Calculated properties

Ti4HfC2N3 [No. 12] by r2SCAN meta-GGA => smallest interatomic separation 2.100 Å
Sr2In2O5 (strontium indium oxide) [No. 12] by HSE06 hybrid DFT => smallest interatomic separation 2.124 Å